r2SCAN + SOC gives trigonal Fe₂Ga₃ (space group P-3m1, no. 164) a MAE/V of 1.11 MJ/m³.

MACE-MPA-0 (machine-learned potential) predicts that tetragonal cadmium metatantalate (space group P4₂/mnm, no. 136) has a bulk modulus B0 of 180 GPa.

r²SCAN predicts that rhombohedral Ba₂CaPd₉ (space group R-3m, no. 166) has a Ca quadrupolar coupling magnitude of 3.18 MHz and a maximum calcium nuclear quadrupole resonance (NQR) frequency of 0.681 MHz.

r²SCAN predicts that orthorhombic Ti₃MoIn₂ (space group Cmmm, no. 65) has a 400–700 nm absorption cross section per volume of a sphere in water in the small-particle limit of 10 μm²/μm³ and a 700–1350 nm absorption cross section per volume of a sphere in water in the small-particle limit of 3.6 μm²/μm³.

r²SCAN predicts that V2Co2Au (space group P4/mbm) has an average volume per atom of 12.8 Å3/atom.

r²SCAN predicts that orthorhombic Ta₂NiSi (space group Amm2, no. 38) has a real part of the dielectric constant at a wavelength of 633 nm of 4.0 and an imaginary relative permittivity (2nk) at 633 nm of 20.

GGA-PBEsol predicts that rhombohedral BaSrLaRuO₆ (space group R3, no. 146) (remark: not the ground state; doubtful: the gap is so narrow that the bands may be inverted) has an electron effective mass m* of 0.81 m_0.

rVV10 predicts that trigonal Zr₂Sn₂PtS₁₀ (space group P-3m1, no. 164) has an average volume per atom of 22.5 Å3/atom.

r2SCAN+U predicts that triclinic BaSrYWO₆ (space group P-1, no. 2) has a theoretical direct band gap deformation potential ∂Eg,dir/∂ln V of 0.04 eV, a fractional change in magnetic moment per fractional change in volume of 0.57 and a bulk modulus (K) of 144 GPa.

r2SCAN+rVV10 predicts that hexagonal MgB₂ (0001)/TiO₂ (112) (I4₁/amd) (remark: this method failed a lab check: work of separation) has a work of separation W_sep of 1.75 J/m2.

r2SCAN+rVV10 predicts that Rb2NaGaI4 (space group P2/m) has a principal EFG component Vzz at the Na site of 0.152 ×10²¹ V/m², an asymmetry parameter η of the Na EFG tensor of 0.04, a Na quadrupolar coupling magnitude of 0.383 MHz, a maximum sodium nuclear quadrupole resonance (NQR) frequency of 0.192 MHz, a principal EFG component Vzz at the Ga site of 0.46 ×10²¹ V/m² and an asymmetry parameter η of the Ga EFG tensor of 0.14.

r2SCAN+U gives rhombohedral ordered Mg₀.₅Zn₀.₅Fe₂O₄ (space group R3m, no. 160) a total magnetic moment per atom of 0.71 Bohr magnetons per atom. In experiments on Mg0.5Zn0.5Fe2O4 (alloy, Fd-3m), the saturation moment per atom is 0.7 μB.

r2SCAN+rVV10 predicts that Hf₀.₄₈Nb₀.₂₂La₀.₂Ti₀.₁O₂.₀₁ glass (remark: a learned potential made the glass; this method failed its lab check; its conductivities tend to be low) has an AF thermal conductivity at 600 K of 0.941 W/m·K.

r²SCAN gives rhombohedral zinc silicon nitride (space group R-3m, no. 166) a shear modulus of 136 GPa and an elastic modulus (E) of 346 GPa.

MS-B86bl predicts that trigonal Ta₂VSiC₄ (space group P3m1, no. 156) (remark: doubtful: it includes the strain energy of another functional's geometry) has a formation energy from the elements of 0.11 eV per atom.

PBEsol+DMFT at 600 K with a fixed double counting, paramagnetic predicts that Heusler Fe₂TiGa (double counting: fixed, kelvin: 600) has a charge gap of the paramagnetic DMFT solution of 0.0 eV, a ratio of the DMFT effective mass to the band mass of 1.70, a linear specific-heat coefficient γ (DMFT, per f.u.) of 22.7 mJ/(mol K²), a largest screened local moment along one axis from paramagnetic DMFT of 0.60 Bohr magnetons and a largest instantaneous local magnetic moment along one axis from DMFT of 1.85 Bohr magnetons.

r2SCAN+U predicts that monoclinic FrFeF₃ (space group C2/m, no. 12) has an energy above the convex hull of 0.0 meV per atom, a density ρ of 6.26 g/cm3 and a SOC-corrected formation energy of -2.709 eV per atom.

r²SCAN gives triclinic In₂MoO₃ (space group P-1, no. 2) a density ρ of 6.34 g/cm3, a signed distance to the hull of all other phases (positive above) of 66 meV per atom, an E_coh of 4.67 eV per atom and a D(EF) of 0.26 per eV per atom.

r2SCAN+U gives CoSc2O4 (space group Fd-3m) an avg. on-site spring constant k of Co of 146 N/m, an avg. on-site spring constant k of Sc of 276 N/m and an avg. on-site spring constant k of O of 187 N/m.

HSE gives monoclinic Sc₄SnO₈ (space group C2/m, no. 12) (lattice parameters set to Sc₄GeO₈ values) a theoretical band gap of 5.88 eV.

r2SCAN + SOC predicts that electrons in the conduction band of hexagonal RbSr(CO₃)F (space group P-6m2, no. 187) has a maximum PF/τ at 300 K of 3.2 ×10¹⁰ W/(m K² s), a maximum PF/τ at 600 K of 8.8 ×10¹⁰ W/(m K² s) and a maximum PF/τ at 900 K of 16 ×10¹⁰ W/(m K² s).

r2SCAN+rVV10 gives monoclinic C₁₁H₁₃NO (space group P2₁, no. 4) a Bader volume averaged over C sites of 9.9 Å^3, a Bader volume averaged over H sites of 6.0 Å^3, a Bader volume averaged over O sites of 16.8 Å^3 and a Bader volume averaged over N sites of 16.1 Å^3.

GGA-PBEsol gives cotunnite (lead(II) chloride) (at p = 4 GPa) a Debye temperature from elastic constants of 186.0 K. Measurements on PbCl2 (orthorhombic, Pnma) at ambient pressure find a Debye temperature of 148.7 K (298 K, from elastic constants, from Hill average velocities, Brillouin scattering elastic constants).

r²SCAN predicts that YNi4Ga6 (space group P-6m2) has a NN Ni–Ga separation of 2.39 angstrom and a NN Y–Ga separation of 3.05 angstrom.

r2SCAN+rVV10 gives the ML GaS/Co (10-10) interface an ideal work of separation (unrelaxed) of 0.839 J/m2, an interlayer distance of 2.089 angstrom, a work function Φ of the contact of 4.834 eV and a change in vacuum level upon adsorption of the 2D material of -0.624 eV.

HSEsol predicts that K2AuCl4 (space group P4/mmm) has an average volume per atom of 28.9 Å3/atom.

HSE predicts that K2AgInF6 (space group R-3) has a theoretical band gap of 3.96 eV.

r²SCAN gives orthorhombic TiPd₂Pt₃ (space group Cmmm, no. 65) (remark: metallic, and in good metals electrons carry most of the heat) a ratio of bulk to shear moduli (K/G) of 2.65, a P-wave velocity VP of 4.71 km s⁻¹, a speed of sound (transverse waves) of 2.36 km s⁻¹, an average acoustic velocity of 2.65 km s⁻¹, a Debye temperature of 320 K and a minimum lattice contribution to the thermal conductivity of 0.86 W/m·K.

r²SCAN gives monoclinic Rh₂Pt₅Cu₂ (space group C2/m, no. 12) a formation energy from the elements of -0.05 eV per atom.

r2SCAN+U gives Ce2SiO4Te (space group Pbcm) a fractional change in magnetic moment per fractional change in volume of 0.07 and a bulk modulus (K) of 109 GPa.

r2SCAN + SOC predicts that trigonal SrMg₂BiSb (space group P3m1, no. 156) (remark: The undoped crystal's own electrons and holes change the coefficient by 10 μV/K or more up to 10¹⁸ per cm³ at 900 K, and the second set's often at heavier doping and lower temperature too. Those values hang on the gap, and on giving electrons and holes the same relaxation time. r2SCAN usually makes a gap too narrow. HSE06 gives these bands a gap of 0.86 eV) has an intrinsic S at 600 K of -104 uV/K and an intrinsic S at 900 K of -106 uV/K.

r²SCAN predicts that orthorhombic Yb₂Co₂SiC (space group Immm, no. 71) has a principal EFG component Vzz at the C site of -3.43 ×10²¹ V/m² and an asymmetry parameter η of the C EFG tensor of 0.09.